* FeIr3 (Pmmn): r2SCAN cell volume (Z = 2) 110.0 Å³
* La3Fe7Si2 (P63/mmc): PBE cell volume 391.2 Å³, number of atoms in the cell 24, volume per atom 16.30 Å³
* B1 MgTe: PET-OMat-S (machine-learned potential) cell volume (Z = 4) 213.1 Å³
* Pd12InSn2 (I4/m): r2SCAN cell volume (Z = 2) 474.6 Å³, volume per atom 15.82 Å³
* Pt3O4 (Pm-3n): SevenNet-0 (machine-learned potential) cell volume (14 atoms) 181.6 Å³
* rock-salt LuN: PBEsol cell volume (Z = 4) 104.4 Å³, volume per atom 13.05 Å³
* MgNbCo2 (Fm-3m): LDA cell volume 205.6 Å³, number of formula units Z 4
* BaSrMg2Si2 (P4mm): BEEF-vdW cell volume 163.3 Å³, number of atoms in the cell 6